DFT results

amorphous Hf0.78Y0.22O1.087N0.535 was studied in r²SCAN+rVV10 (remark: a learned potential made the glass), where its electronic dielectric constant equals 5.31 and its static dielectric constant equals 24.0.